At the r2SCAN+rVV10 level, a film of tetragonal Cu2HgSiTe4 (103) on rhombohedral Ba3Nb2O8 (01-15) shows an ideal work of separation of 0.798 J m⁻², a closest atomic contact across the interface of 1.63 angstrom and an interfacial dipole shift of 0.628 eV.